Computed values

crystal & space group & theory & result \\
\hline
Na5AgSi2S7 & C2/c & DFT (r2SCAN) & Ag-site V$_{zz}$ 8.99 ×10²¹ V/m²; quadrupole asymmetry parameter for silver 0.12; Si-site V$_{zz}$ 2.19 ×10²¹ V/m²; quadrupole asymmetry parameter for silicon 0.10 \\
trigonal BiPbKBr$_{6}$ & P$\bar{3}$1c & r²SCAN+rVV10 & K-site V$_{zz}$ 0.182 ×10²¹ V/m²; quadrupole asymmetry parameter for potassium 0.00; magnitude of C$_{Q}$(K) 0.266 MHz; highest pure quadrupole resonance frequency of potassium 0.133 MHz; Pb-site V$_{zz}$ 3.06 ×10²¹ V/m²; quadrupole asymmetry parameter for lead 0.00 \\
orthorhombic AlRu$_{4}$Mn$_{3}$ & Pmmm & DFT (r2SCAN) & Al-site V$_{zz}$ -0.49 ×10²¹ V/m²; quadrupole asymmetry parameter for aluminum 0.83; magnitude of C$_{Q}$(Al) 1.74 MHz; highest pure quadrupole resonance frequency of aluminum 0.474 MHz \\
TiV6Ga & Amm2 & DFT (r2SCAN) & Ti-site V$_{zz}$ 2.32 ×10²¹ V/m²; quadrupole asymmetry parameter for titanium 0.67; magnitude of C$_{Q}$(Ti) 13.8 MHz; highest pure quadrupole resonance frequency of titanium 2.83 MHz; Ga-site V$_{zz}$ -2.65 ×10²¹ V/m²; quadrupole asymmetry parameter for gallium 0.08 \\
rhombohedral MnRb$_{3}$Cs$_{3}$Cl$_{8}$ & R$\bar{3}$m & r²SCAN+U+rVV10 & Cs-site V$_{zz}$ -8.94 ×10²¹ V/m²; quadrupole asymmetry parameter for cesium 0.91; magnitude of C$_{Q}$(Cs) 0.741 MHz; highest pure quadrupole resonance frequency of cesium 0.145 MHz; Rb-site V$_{zz}$ 4.51 ×10²¹ V/m²; quadrupole asymmetry parameter for rubidium 0.49 \\
rhombohedral Cu$_{2}$Pt$_{7}$La$_{3}$ & R$\bar{3}$m & DFT (r2SCAN) & Cu-site V$_{zz}$ -4.66 ×10²¹ V/m²; quadrupole asymmetry parameter for copper 0.00; magnitude of C$_{Q}$(Cu) 24.8 MHz; highest pure quadrupole resonance frequency of copper 12.4 MHz \\
orthorhombic Al$_{4}$RuBa & Pmma & DFT (r2SCAN) & Ba-site V$_{zz}$ -7.87 ×10²¹ V/m²; quadrupole asymmetry parameter for barium 0.17; magnitude of C$_{Q}$(Ba) 44.9 MHz; highest pure quadrupole resonance frequency of barium 22.6 MHz; Ru-site V$_{zz}$ 5.30 ×10²¹ V/m²; quadrupole asymmetry parameter for ruthenium 0.05 \\
perovskite RhScO$_{3}$ & - & DFT (r2SCAN) & Sc-site V$_{zz}$ -5.38 ×10²¹ V/m²; quadrupole asymmetry parameter for scandium 0.59; magnitude of C$_{Q}$(Sc) 28.6 MHz; highest pure quadrupole resonance frequency of scandium 5.90 MHz; Rh-site V$_{zz}$ -3.47 ×10²¹ V/m²; quadrupole asymmetry parameter for rhodium 0.70 \\
monoclinic Mo$_{2}$Y$_{5}$LiO$_{12}$ & Cm & r²SCAN+U & Li-site V$_{zz}$ -0.10 ×10²¹ V/m²; quadrupole asymmetry parameter for lithium 0.25; magnitude of C$_{Q}$(Li) 0.096 MHz; highest pure quadrupole resonance frequency of lithium 0.049 MHz; Mo-site V$_{zz}$ 10.1 ×10²¹ V/m²; quadrupole asymmetry parameter for molybdenum 0.81 \\
orthorhombic Lu$_{2}$EuSe$_{4}$ & Pnma & r²SCAN+rVV10 & Eu-site V$_{zz}$ 1.46 ×10²¹ V/m²; quadrupole asymmetry parameter for europium 0.75; magnitude of C$_{Q}$(Eu) 31.8 MHz; highest pure quadrupole resonance frequency of europium 8.76 MHz \\
orthorhombic C$_{13}$H$_{9}$MnNO$_{5}$ & Imma & r²SCAN+rVV10 & N-site V$_{zz}$ 5.45 ×10²¹ V/m²; quadrupole asymmetry parameter for nitrogen 0.40; magnitude of C$_{Q}$(N) 2.69 MHz; highest pure quadrupole resonance frequency of nitrogen 2.29 MHz; Mn-site V$_{zz}$ 2.41 ×10²¹ V/m²; quadrupole asymmetry parameter for manganese 0.26 \\
tetragonal BiNi$_{2}$LaAs & P4/nmm & DFT (r2SCAN) & La-site V$_{zz}$ -4.11 ×10²¹ V/m²; quadrupole asymmetry parameter for lanthanum 0.00; magnitude of C$_{Q}$(La) 20.5 MHz; highest pure quadrupole resonance frequency of lanthanum 4.39 MHz; Bi-site V$_{zz}$ 10.2 ×10²¹ V/m²; quadrupole asymmetry parameter for bismuth 0.00 \\